HSE06 hybrid DFT predicts that TaPd3Si2 [P4/mmm, #123] has a unit cell volume (6 atoms) of 87.45 Å³. RPBE predicts that LaYTi2S6 [Fm-3m, #225] has a unit cell volume of 850.3 Å³ and a number of formula units Z of 4. DFT (PBE) gives Cs4BiNbCl12 [R-3m] a unit cell volume (hexagonal axes, 54 atoms) of 2014 Å³. r2SCAN meta-GGA gives Sc6V7C12 [R-3, #148] a unit cell volume (hexagonal axes, 75 atoms) of 798.0 Å³. r2SCAN meta-GGA gives Ag2Ta4O11 [R32, #155] a unit cell volume (hexagonal axes) of 625.3 Å³ and a number of atoms in the cell of 51. r2SCAN+rVV10 gives B1 YTe a unit cell volume of 231.3 Å³ and a number of formula units Z of 4. DFT (PBE) gives Zr3Mo3As2P [P-62m, #189] a unit cell volume of 151.2 Å³, a number of atoms in the cell of 9 and a volume per atom of 16.80 Å³. HSE06 hybrid DFT gives AcLuS3 [Cmcm, #63] a unit cell volume (20 atoms) of 495.7 Å³ and a volume per atom of 24.78 Å³. DFT (PBEsol) gives AlB3N2P2 [R3m, #160] a unit cell volume (hexagonal axes) of 238.5 Å³ and a number of atoms in the cell of 24. r2SCAN+rVV10 gives TlCaCl3 [Cmcm] a unit cell volume (Z = 4) of 551.6 Å³. r2SCAN meta-GGA gives fcc TbH3 a unit cell volume of 138.6 Å³ and a number of formula units Z of 4. EAM (force field) predicts that Ni5Al3 [Cmmm] has a unit cell volume (Z = 2) of 178.7 Å³ and a volume per atom of 11.17 Å³. HSE06 hybrid DFT predicts that GaAlSSe2 [Cc] has a unit cell volume (Z = 4) of 489.4 Å³. r2SCAN meta-GGA predicts that RbGaH [C2/m, #12] has a unit cell volume (Z = 4) of 287.9 Å³. PET-OMat-S+D3(BJ) (machine-learned potential) predicts that MgCd3Hg2Zn2Te8 [C2, #5] has a unit cell volume of 1050 Å³ and a number of atoms in the cell of 32. rSCAN gives Mn3GaN [Pm-3m, #221] (remark: doubtful) a unit cell volume of 63.02 Å³ and a number of formula units Z of 1.